DFT results

Fe2Pt3Ni2 (space group No. 8); PET-OMat-S (machine-learned potential); shear modulus (Hill average) 75.82 GPa; Young's modulus (Hill average) 187.4 GPa; Poisson's ratio (Hill average) 0.235; longitudinal speed of sound in a polycrystal 3.900 km/s; transverse speed of sound in a polycrystal 2.294 km/s; elastic Debye temperature 318.6 K
Zr2TaFe (space group P4mm); PET-OMat-S (machine-learned potential); shear modulus (Hill average) 32.15 GPa; Young's modulus (Hill average) 88.19 GPa; elastic constant C11 191.2 GPa; elastic constant C12 76.58 GPa; elastic constant C13 96.68 GPa; elastic constant C33 124.7 GPa
Li3AgY4Se8 (space group No. 164); r²SCAN; shear modulus (Hill average) 23.79 GPa; Young's modulus (Hill average) 61.02 GPa; elastic constant C11 102.1 GPa; elastic constant C12 33.06 GPa; elastic constant C13 17.33 GPa
AgCuZnSiTe4 (space group No. 82); AM05; shear modulus (Hill average) 18.99 GPa; Young's modulus (Hill average) 50.56 GPa; elastic constant C11 67.42 GPa; elastic constant C12 41.93 GPa; elastic constant C13 41.84 GPa; elastic constant C33 64.35 GPa